First-principles data

Crystal; Space group; Theory; Remark; Magnetic moment [μB/formula unit]
CaNi2Se4; #227; DFT-r2SCAN; another spin order may be lower; 2.00
NaMo6Se8; #148; DFT-r2SCAN; -; 0.00